r2SCAN gives WTi2O7 (C2/m) a formation energy of -2.84 eV per atom.
r2SCAN predicts that Sn5Pd2La4 (C2/m) has a formation energy of -0.92 eV per atom.
AM05 predicts that BaSn5 (P6/mmm) has a formation energy of -0.35 eV per atom.
MACE-MPA-0 (a learned potential that was trained on PBE), at its own relaxed structure and not DFT's predicts that Rh2Lu Laves phase has a formation energy of -0.78 eV per atom.